Computed values

Formula & Space group & Method & μ$_{spin}$(V) [Bohr magnetons] \\
\hline
tetragonal V$_{5}$Si$_{3}$ & - & DFT (LDA) & 0.00 \\
V5Ge3 & I4/mcm & HSE06+D3 & 1.60 \\